DFT results

At the r2SCAN meta-GGA level, HfVSi2O7 (C2, No. 5) (1.5 GPa) shows a minimum optical phonon frequency ω_min at the Γ point (imaginary modes negative) of 139.2 cm^-1.
According to PET-MAD-S 1.6 (machine-learned potential), TaWGeSi3 (P4mm, No. 99) (ε_biax = -1.6% in the (100) plane) has a minimum optical phonon frequency ω_min at the Γ point (imaginary modes negative) of 132.2 cm^-1.